Computed values

r²SCAN gives BaSn2Te3 (Pmc21) a volume of the conventional unit cell of 435.6 Å³ and a number of atoms in the cell of 12.
GGA-PBEsol gives wurtzite-derived ZnSiN$_2$ a volume of the conventional unit cell of 164.5 Å³ and a number of formula units Z of 4.
r²SCAN predicts that rhombohedral GeZrO$_3$ (R3m, no. 160) (remark: doubtful: two programs disagree under PBEsol) has a volume of the conventional unit cell (hexagonal axes, 15 atoms) of 215.5 Å³.
GGA-PBEsol gives cubic Ta$_3$CrC$_4$ (Pm$\bar{3}$m, no. 221) a volume of the conventional unit cell (8 atoms) of 84.16 Å³ and a volume per atom of 10.52 Å³.
DFT-LDA gives tetragonal CdY$_2$Ag (P4/mmm, no. 123) a volume of the conventional unit cell (Z = 1) of 92.13 Å³.
r²SCAN+rVV10 predicts that c-In$_2$O$_3$ has a volume of the conventional unit cell (80 atoms) of 1039 Å³ and a volume per atom of 12.99 Å³.
r²SCAN predicts that monoclinic Hf$_5$O$_2$N$_5$ (C2/m, no. 12) has a volume of the conventional unit cell of 277.9 Å³ and a number of formula units Z of 2.
r²SCAN predicts that half-Heusler LiMgP (F-43m) has a volume of the conventional unit cell of 214.2 Å³ and a number of formula units Z of 4.
GGA-PBEsol predicts that cubic Ag$_3$PO$_4$ has a volume of the conventional unit cell (Z = 2) of 213.0 Å³.
r²SCAN+rVV10 gives rhombohedral Tl$_2$PbBe$_2$F$_8$ (R$\bar{3}$m, no. 166) a volume of the conventional unit cell (hexagonal axes) of 561.6 Å³, a number of formula units Z of 3 and a volume per atom of 14.40 Å³.
r²SCAN predicts that monoclinic Hf$_2$Co$_3$Si$_4$ (P2$_1$/c, no. 14) has a volume of the conventional unit cell of 234.1 Å³ and a number of formula units Z of 2.
TM gives Hf2GeN (P63/mmc) a volume of the conventional unit cell of 119.5 Å³ and a number of formula units Z of 2.
r²SCAN+rVV10 predicts that cubic Ga$_4$SiS$_8$ (F$\bar{4}$3m, no. 216) has a volume of the conventional unit cell of 981.8 Å³ and a number of atoms in the cell of 52.
r²SCAN gives rhombohedral RbTbO$_2$ (R$\bar{3}$m, no. 166) a volume of the conventional unit cell (hexagonal axes) of 207.6 Å³, a number of formula units Z of 3 and a volume per atom of 17.30 Å³.
r²SCAN+D3(BJ)-ATM+SOC predicts that orthorhombic GaScIn$_2$N$_4$ (Cmmm, no. 65) has a volume of the conventional unit cell of 183.7 Å³ and a number of atoms in the cell of 16.
PET-OMat-S (machine-learned potential) gives trigonal CoNiCu$_4$ (P3m1, no. 156) a volume of the conventional unit cell (6 atoms) of 68.67 Å³.